Calculations on Li2HgO2 (I4/mmm) with DFT-HSE06 yield a volume of the conventional unit cell (Z = 2) of 116.8 Å³.

Calculations on LuLaO3 (P3m1) with DFT-PBE yield a volume of the conventional unit cell (15 atoms) of 222.9 Å³.

With rev-vdW-DF2, we obtain for AuF3 (C2/m) (remark: doubtful: it relaxed to a cell whose proportions differ from the given one's by over 8%) a volume of the conventional unit cell of 252.1 Å³ and a number of atoms in the cell of 16.

Calculations on ClOF3 (I-4) with r2SCAN+rVV10 yield a volume of the conventional unit cell of 583.6 Å³, a number of atoms in the cell of 40 and a volume per atom of 14.59 Å³.

With DFT-HSE06, we obtain for Mg6Pb2Se7S (Cm) a volume of the conventional unit cell of 716.9 Å³ and a number of formula units Z of 2.

With RPBE, we obtain for Ti5BaO11 (P21/c) a volume of the conventional unit cell of 858.2 Å³ and a number of atoms in the cell of 68.

Calculations on AlAgCo2 (P-6m2) with EAM (force field) yield a volume of the conventional unit cell of 56.17 Å³ and a number of formula units Z of 1.

Calculations on ZnPtTi4 (C2/m) with DFT (LDA) yield a volume of the conventional unit cell of 180.6 Å³ and a number of atoms in the cell of 12.

With DFT-r2SCAN, we obtain for Ni7Y12 (Im-3) a volume of the conventional unit cell (Z = 2) of 891.1 Å³ and a volume per atom of 23.45 Å³.

With DFT-PBEsol, we obtain for BaHgF2Cl2 (R-3m) a volume of the conventional unit cell (hexagonal axes) of 449.9 Å³, a number of atoms in the cell of 18 and a volume per atom of 25.00 Å³.

With DFT-PBEsol, we obtain for CdZnAl4O8 (F-43m) a volume of the conventional unit cell of 562.2 Å³ and a number of formula units Z of 4.

Calculations on Ta2MnPt9 (P4/mmm) with BEEF-vdW yield a volume of the conventional unit cell (Z = 1) of 192.1 Å³.

With DFT-PBEsol, we obtain for TaLiO2 (P63/mmc) a volume of the conventional unit cell of 75.27 Å³, a number of atoms in the cell of 8 and a volume per atom of 9.409 Å³.

With DFT-PBEsol, we obtain for Zn6AuCuIr4 (P2/m) a volume of the conventional unit cell (12 atoms) of 161.9 Å³.

With DFT-HSE06, we obtain for Hg2CdSe3 (Cc) a volume of the conventional unit cell (24 atoms) of 703.4 Å³.

Calculations on Y3LuSi6N8O6 (Cm) with DFT-PBEsol yield a volume of the conventional unit cell of 557.8 Å³, a number of atoms in the cell of 48 and a volume per atom of 11.62 Å³.